DFT results

According to DFT (r2SCAN), tetragonal VTaCu2Li4S8 in #115 (temperature: 300) has a c-axis lattice thermal conductivity at 300 K from the Boltzmann transport equation with r2SCAN of 7.68 W m⁻¹ K⁻¹.
According to DFT (r2SCAN), orthorhombic SnPtO4 in #62 (temperature: 300) has a c-axis lattice thermal conductivity at 300 K from the Boltzmann transport equation with r2SCAN of 5.95 W m⁻¹ K⁻¹.
According to r²SCAN+rVV10, tetragonal SnGa2CdP4 in #82 (temperature: 300) has a c-axis lattice thermal conductivity at 300 K from the Boltzmann transport equation with r2SCAN of 24.59 W m⁻¹ K⁻¹.
At the r²SCAN+rVV10 level, CsBaP in Pnma (temperature: 300) shows a c-axis lattice thermal conductivity at 300 K from the Boltzmann transport equation with r2SCAN of 1.21 W m⁻¹ K⁻¹.
According to DFT (r2SCAN), tetragonal Al2AuCuTe4 in #121 (temperature: 300) has a c-axis lattice thermal conductivity at 300 K from the Boltzmann transport equation with r2SCAN of 0.79 W m⁻¹ K⁻¹.